compound & symmetry & functional & modulus of rigidity (G) [GPa] & Young's modulus of elasticity [GPa] & Poisson coefficient & mass density [g/cm^3] & bulk modulus of elasticity [GPa] & universal anisotropy index (5G_V/GR + KV/KR − 6) \\
\hline
Mn6O7F5 & Cm & r2SCAN+U & 59.5 & 154 & 0.29 & 4.51 & 100 & 4.2 \\
AuTiSc2O & P4/mmm & DFT-r2SCAN & 77.5 & 196 & 0.26 & 7.45 & 138 & 0.11 \\
Na2PtS2 & Cmc21 & DFT-r2SCAN & 18.8 & 49.7 & 0.32 & 5.06 & 42.1 & 2.0 \\
AgSr2GeSi2 & Fmmm & DFT-r2SCAN & 44.8 & 107 & 0.20 & 4.68 & 57.1 & 0.50 \\